{"formula": "vacancy-ordered double perovskite K2PdCl6", "sg": "Fm-3m", "xc": "HSE06 hybrid DFT", "optical permittivity ε_opt": 3.39, "refractive index n": 1.84, "birefringence": 0.000, "reflectance R (hν < E_g)": 0.088, "electronic polarisability [Å³ per formula unit]": 24.6}
{"formula": "wolframite-type gallium tantalate", "xc": "HSE06 hybrid DFT", "optical permittivity ε_opt": 4.36, "refractive index n": 2.09, "birefringence": 0.098, "reflectance R (hν < E_g)": 0.124, "electronic polarisability [Å³ per formula unit]": 8.02}
{"formula": "monoclinic Li₃Ba₂TaN₄", "sg": "C2/c, monoclinic", "xc": "HSE06 hybrid DFT", "optical permittivity ε_opt": 5.09, "refractive index n": 2.26, "birefringence": 0.038, "reflectance R (hν < E_g)": 0.149, "electronic polarisability [Å³ per formula unit]": 21.2}
{"formula": "rhombohedral Mg₂HfSnO₆", "sg": "R3, rhombohedral", "xc": "r2SCAN meta-GGA", "optical permittivity ε_opt": 3.75, "ionic dielectric constant": 9.46, "refractive index n": 1.94, "birefringence": 0.019, "reflectance R (hν < E_g)": 0.102, "electronic polarisability [Å³ per formula unit]": 12.8}
{"formula": "monoclinic Ca₂CuRh₃O₈", "sg": "Cm, monoclinic", "xc": "HSE06 hybrid DFT", "optical permittivity ε_opt": 7.47, "refractive index n": 2.73, "birefringence": 1.374, "reflectance R (hν < E_g)": 0.216, "electronic polarisability [Å³ per formula unit]": 28.9}
{"formula": "Ag2Cr2AsS6", "sg": "C2/m", "xc": "HSE06 hybrid DFT", "optical permittivity ε_opt": 8.14, "refractive index n": 2.85, "birefringence": 0.446, "reflectance R (hν < E_g)": 0.231, "electronic polarisability [Å³ per formula unit]": 37.9}
{"formula": "cubic ZrSnF₆", "sg": "Fm3̄m, cubic", "xc": "r2SCAN meta-GGA", "remark": "has imaginary modes", "optical permittivity ε_opt": 2.31, "ionic dielectric constant": 12.7, "refractive index n": 1.52, "birefringence": 0.000, "reflectance R (hν < E_g)": 0.042, "electronic polarisability [Å³ per formula unit]": 12.5}
{"formula": "triclinic AgNb₂F₁₂", "sg": "P1̄, triclinic", "xc": "r²SCAN+rVV10 and HSE06", "optical permittivity ε_opt": 2.44, "ionic dielectric constant": 3.83, "refractive index n": 1.56, "birefringence": 0.086, "reflectance R (hν < E_g)": 0.048, "electronic polarisability [Å³ per formula unit]": 16.2}